Ba3NiTa2O9 (P-3m1) by r²SCAN+U → vibrational entropy (50 K) 27 J/(mol K), vibrational entropy (100 K) 98 J/(mol K), vibrational entropy (200 K) 238 J/(mol K), vibrational entropy (298 K) 351 J/(mol K), vibrational entropy (600 K) 584 J/(mol K), vibrational entropy (1000 K) 768 J/(mol K)
GeAsTe2 (No. 47) by r²SCAN+rVV10 → energy above hull 109 meV/atom, cohesive energy 2.96 eV/atom, states at Fermi level 0.48 per eV per atom, unenhanced Sommerfeld coefficient 4.48 mJ/(mol K²), density 6.53 g/cm³, formation energy with spin-orbit coupling 0.076 eV/atom
Ba2Hf2Ge3O12 (No. 19) by r²SCAN, harmonic, at constant volume → harmonic heat capacity at 298 K by r2SCAN 363 J/(mol K)
MgHfAg2 (Fm-3m) by PBEsol → lowest optical phonon at the zone centre (negative if imaginary) 99.28 cm⁻¹, mean linear thermal expansion coefficient at 300 K 12.50 10⁻⁶/K, mean Grüneisen parameter at 300 K 1.844, heat capacity at constant pressure at 300 K 98.96 J/(mol K), entropy at 298.15 K 160.96 J/(mol K)